First-principles data

TaF$_5$ (C2/m) by r²SCAN+rVV10 shifted to the HSE06 gap → direct absorption edge (α = 1 μm⁻¹) 8.22 eV, computed onset–gap separation (E$_{onset}$ − E$_{gap}$) 0.39 eV, direct absorption edge (α = 10 μm⁻¹) 8.54 eV, direct absorption coefficient at 589 nm 0.00 per μm, ideal PCE at 0.5 μm absorber thickness (direct transitions only) 0.0 %
FrHBrCl (Pm) by r²SCAN+rVV10 shifted to the HSE06 gap → direct absorption edge (α = 1 μm⁻¹) 5.57 eV, computed onset–gap separation (E$_{onset}$ − E$_{gap}$) 0.06 eV, direct absorption edge (α = 10 μm⁻¹) 6.56 eV, direct absorption coefficient at 589 nm 0.00 per μm, ideal PCE at 0.5 μm absorber thickness (direct transitions only) 0.0 %
SrAuF4 (I4/mcm) by r²SCAN shifted to the HSE06 gap → direct absorption edge (α = 1 μm⁻¹) 3.11 eV, computed onset–gap separation (E$_{onset}$ − E$_{gap}$) 0.05 eV, direct absorption edge (α = 10 μm⁻¹) 3.11 eV, direct absorption coefficient at 589 nm 0.00 per μm, ideal PCE at 0.5 μm absorber thickness (direct transitions only) 0.8 %
Pr2(C2O4)(HPO3)2·4H2O (P-1) by r²SCAN shifted to the HSE06 gap (remark: 4f levels left out) → direct absorption edge (α = 1 μm⁻¹) 6.06 eV, computed onset–gap separation (E$_{onset}$ − E$_{gap}$) 0.45 eV, direct absorption edge (α = 10 μm⁻¹) 6.50 eV, direct absorption coefficient at 589 nm 0.00 per μm, ideal PCE at 0.5 μm absorber thickness (direct transitions only) 0.0 %